Calculations on KAsF6 [C2/m] with r2SCAN+D4 yield a volume of the conventional unit cell (16 atoms) of 234.9 Å³ and a volume per atom of 14.68 Å³. Calculations on Li2AgGa3O6 [C2/m] with hybrid DFT (HSE06) yield a volume of the conventional unit cell (Z = 2) of 269.3 Å³. Calculations on AuAs [Cmcm] with DFT (PBEsol) yield a volume of the conventional unit cell of 169.5 Å³, a number of atoms in the cell of 8 and a volume per atom of 21.18 Å³. With DFT (r2SCAN), we obtain for SrCdBi [P-6m2] a volume of the conventional unit cell (Z = 1) of 100.2 Å³. With SevenNet-0 (machine-learned potential), we obtain for Ru2CoNiAl4 [Immm] a volume of the conventional unit cell (32 atoms) of 410.3 Å³. Calculations on Hf5AlC2 [P-6m2] with PET-OMAD-S (machine-learned potential) yield a volume of the conventional unit cell of 135.3 Å³ and a number of atoms in the cell of 8. Calculations on MnCu4C2S2 [P-1] with r2SCAN+rVV10 yield a volume of the conventional unit cell (36 atoms) of 507.2 Å³. With rigid-ion Morse (force field), we obtain for GeSi2O6 [C2] a volume of the conventional unit cell of 247.3 Å³ and a number of formula units Z of 2. Calculations on IrP2 [P21/c] with DFT (PBEsol) yield a volume of the conventional unit cell of 181.0 Å³ and a number of atoms in the cell of 12. Calculations on Zr4GeN2 [Cmcm] with DFT (r2SCAN) yield a volume of the conventional unit cell of 436.0 Å³ and a number of formula units Z of 4. With DFT (PBEsol), we obtain for GeSc2Se2Te2 [Imm2] a volume of the conventional unit cell (Z = 2) of 355.1 Å³. Calculations on B2 LaZn with DFT (r2SCAN) yield a volume of the conventional unit cell of 52.87 Å³ and a number of atoms in the cell of 2.